Simulation summary

formula & space group & functional & peak thermoelectric power factor (PF) for electrons at 600 K with a constant relaxation time of 10 fs [μW/(cm K²)] & maximum n-type power factor along the best axis at 600 K (τ = 10 fs) [μW/(cm K²)] & undoped Seebeck coefficient at 600 K [uV/K] & n-type conductivity mass at 600 K and a doping level of 10²⁰ cm⁻³ [m₀] & Seebeck coefficient at 600 K and an electron concentration of 10²⁰ cm⁻³ in the constant relaxation time approximation [uV/K] & inertial (conductivity) effective mass at 600 K with 10²⁰ holes/cm³ [m₀] \\
\hline
hexagonal YAs & P-6m2 & Boltzmann transport at a constant relaxation time (r2SCAN's bands fitted to HSE06's, with spin-orbit coupling) & 37.3 & 30.9 & 16 & 0.15 & -113 & 0.10 \\